Calculated properties

With LDA, we obtain for the zirconium iodide ZrI$_2$ (space group P-3m1, #164) (remark: doubtful: it includes the strain energy of another functional's geometry) a relative energy vs. the R3m polymorph of 105.7 meV atom⁻¹.